DFT results

IrCoZnGa (F-43m) | MACE-MPA-0 (machine-learned potential) | conventional cell volume (16 atoms): 211.4 Å³
MgCdZn2Te2S2 (Cm) | GGA-PBEsol | conventional cell volume: 409.4 Å³ | number of formula units Z: 2 | volume per atom: 25.59 Å³